DFT results

Crystal  Space group  Case  Theory  Result
Zn<sub>2</sub>TeSe  P3m1  at 300 K  r2SCAN+rVV10  phonon frequency below which 50% of the heat is carried for a grain size of 100 nm 56 1/cm; phonon frequency below which 90% of the heat is carried for a grain size of 100 nm 99 1/cm
Y<sub>2</sub>MgCrO<sub>6</sub> (yttrium magnesium chromium oxide)  P-1  -  r2SCAN + spin-orbit coupling  magnetocrystalline anisotropy K 0.029 MJ/m³; magnetic anisotropy ΔE 0.020 meV per magnetic atom